Calculated properties

When CdTe (zincblende, F-43m) at ambient pressure is measured, the band gap is 1.49 eV (298 K, direct). When zinc-blende CdTe (at 1 gigapascals) is calculated with PBEsol0, the calculated smallest direct gap is 2.094 eV.
We ran GW (G₀W₀@PBE) on YAlN2 in P3m1, #156 and found that its calculated smallest direct gap is 3.407 eV.